Compound	Space group	Method	Result
potassium silver sulfide (KAg3S2)	Fd-3m	r²SCAN	principal component of the electric field gradient at the potassium site 0.084 ×10²¹ V/m²; K-site field-gradient asymmetry parameter 0.00; size of the K NMR quadrupolar coupling CQ 0.123 MHz; K NQR frequency ν_NQR (highest line) 0.061 MHz; principal component of the electric field gradient at the silver site -17.5 ×10²¹ V/m²; Ag-site field-gradient asymmetry parameter 0.03
YSc6S8	Fm-3m	r²SCAN	CIE 1976 lightness 51; CIE a* 50; b* coordinate in CIELAB colour space 22; CIE 1976 a,b chroma 55
ordered CdSe0.5Te0.5	P3m1	PET-MAD-S 1.6+D3(BJ) (machine-learned potential)	Debye temperature ΘD from the average sound velocity 135.0 K
RhAsS4	C2/m	r2SCAN+rVV10	centroid of the occupied S 3p PDOS (E_VBM = 0) -2.99 eV